Ba2LaSnS5 (#36) was studied in r2SCAN+rVV10, where its energy above hull equals 56 meV/atom, its cohesive energy equals 4.99 eV/atom, its states at Fermi level equals 0.05 per eV per atom, its unenhanced Sommerfeld coefficient equals 1.17 mJ/(mol K²), its density equals 4.55 g/cm³ and its formation energy with spin-orbit coupling equals -1.929 eV/atom. Within r2SCAN+rVV10, SrEuBi4 (Amm2) is found to have an energy above hull of 1 meV/atom, a cohesive energy of 3.16 eV/atom, a states at Fermi level of 0.38 per eV per atom, an unenhanced Sommerfeld coefficient of 5.34 mJ/(mol K²), a density of 9.21 g/cm³ and a formation energy with spin-orbit coupling of -0.747 eV/atom.